Calculations on Ba2MgAu3Ge4 (space group P-4m2) with r2SCAN yield a resistivity times mean free path along worst axis of 45.0 ×10⁻¹⁶ Ω m².